Sr2AuAl7 (P-4m2)
functional: r²SCAN
E_f: -0.4 eV/atom

InZn2Rh4Zr (P4/mmm)
functional: r²SCAN
E_f: -0.7 eV/atom

ZrGeO4 (I41/amd)
functional: r2SCAN+D3(BJ)
E_f: -2.8 eV/atom

SrMgZnSb2 (Cmc21)
functional: PET-MAD-S 1.6 (machine-learned potential)
E_f: -0.7 eV/atom

CaAu2S2 (I41/amd)
functional: r2SCAN+rVV10
E_f: -0.9 eV/atom

CaBa5 (P4/mmm)
functional: r²SCAN
E_f: 0.0 eV/atom

Mo2V (C2/m)
functional: r2SCAN+rVV10
E_f: -0.1 eV/atom

W2ZrO8 (C2/c)
functional: vdW-DF3-opt2
E_f: -2.6 eV/atom

Cu8Rh (I4/mmm)
functional: MACE-MPA-0 (machine-learned potential)
E_f: 0.0 eV/atom

MnCo (P-3m1)
functional: LDA
remark: doubtful: it includes the strain energy of another functional's geometry
E_f: 0.2 eV/atom

Pt2Ti3Si (P4/mmm)
functional: PET-OMat-S (machine-learned potential)
E_f: -0.8 eV/atom

InZn2AgSr (Imm2)
functional: r²SCAN
E_f: -0.3 eV/atom

Al2Ga2N3As (Cmm2)
functional: PET-OMAD-S (machine-learned potential)
E_f: -0.6 eV/atom

BeCa3N2O (P4/mmm)
functional: AM05
remark: doubtful: it includes the strain energy of another functional's geometry
E_f: -1.5 eV/atom

BaGeP2 (I-42d)
functional: LDA
E_f: -0.6 eV/atom

TaFeAl2 (C2/m)
functional: r²SCAN
E_f: -0.3 eV/atom

AlInSc (P-6m2)
functional: r²SCAN
E_f: -0.4 eV/atom

Rb3AsO4 (Pnma)
functional: r²SCAN
E_f: -1.9 eV/atom
measured: Rb3AsO4 (phase not stated): formation enthalpy -1669 kJ/mol (single crystal, 298.15 K)

B7P4Sb3 (R3m)
functional: r²SCAN
E_f: 0.0 eV/atom

InScCO (R-3m)
functional: SevenNet-0 (machine-learned potential)
E_f: -1.1 eV/atom

Au4Sb (I4/m)
functional: r²SCAN
E_f: 0.1 eV/atom

Th2AcP3 (Immm)
functional: r²SCAN
E_f: -1.7 eV/atom

Au5Ag4Pd2 (C2/m)
functional: r²SCAN
E_f: 0.0 eV/atom

SrBaAs (P3m1)
functional: r2SCAN+rVV10
E_f: -1.0 eV/atom